Within PBEsol+DMFT at 600 K with a fixed double counting, paramagnetic, CoNbCl₆ (P1) (double counting: fixed, kelvin: 600) is found to have a maximum persistent local moment μ_loc (one Cartesian component, paramagnetic DMFT) of 2.6 μ_B and a largest equal-time local moment along one axis in DMFT of 2.62 μ_B.
Within PBEsol+DMFT at 600 K, paramagnetic, ZnFeMoO₄ (Imma) (double counting: following, kelvin: 600) is found to have a maximum persistent local moment μ_loc (one Cartesian component, paramagnetic DMFT) of 4.8 μ_B and a largest equal-time local moment along one axis in DMFT of 4.78 μ_B.
Within PBEsol+DMFT at 600 K, paramagnetic, FeVO₃ (R32) (double counting: following, kelvin: 600) is found to have a maximum persistent local moment μ_loc (one Cartesian component, paramagnetic DMFT) of 4.7 μ_B and a largest equal-time local moment along one axis in DMFT of 4.77 μ_B.
NiVO₃ (P1̄) (double counting: fixed, kelvin: 600) was studied in PBEsol+DMFT at 600 K with a fixed double counting, paramagnetic, where its maximum persistent local moment μ_loc (one Cartesian component, paramagnetic DMFT) equals 1.7 μ_B and its largest equal-time local moment along one axis in DMFT equals 1.80 μ_B.
Within PBEsol+DMFT at 600 K, paramagnetic, MnNbCl6 (P312) (double counting: following, kelvin: 600) is found to have a maximum persistent local moment μ_loc (one Cartesian component, paramagnetic DMFT) of 4.8 μ_B and a largest equal-time local moment along one axis in DMFT of 4.85 μ_B.
Within PBEsol+DMFT at 600 K with J = 0.5 eV and a fixed double counting, paramagnetic, Cu₂NiSn₃S₈ (R3̄m) (j: 0.5, double counting: fixed, kelvin: 600) is found to have a maximum persistent local moment μ_loc (one Cartesian component, paramagnetic DMFT) of 0.9 μ_B and a largest equal-time local moment along one axis in DMFT of 1.20 μ_B.
Within PBEsol+DMFT at 600 K with a fixed double counting, paramagnetic, Mg₄CoO₅ (I4/m) (double counting: fixed, kelvin: 600) is found to have a maximum persistent local moment μ_loc (one Cartesian component, paramagnetic DMFT) of 2.8 μ_B and a largest equal-time local moment along one axis in DMFT of 2.80 μ_B.
Within PBEsol+DMFT at 600 K, paramagnetic, MnZnSn2As4 (I-4) (double counting: following, kelvin: 600) is found to have a maximum persistent local moment μ_loc (one Cartesian component, paramagnetic DMFT) of 4.7 μ_B and a largest equal-time local moment along one axis in DMFT of 4.70 μ_B.
CoSiF6 (R-3) (double counting: following, kelvin: 1200) was studied in PBEsol+DMFT at 1200 K, paramagnetic, where its maximum persistent local moment μ_loc (one Cartesian component, paramagnetic DMFT) equals 2.9 μ_B and its largest equal-time local moment along one axis in DMFT equals 2.96 μ_B.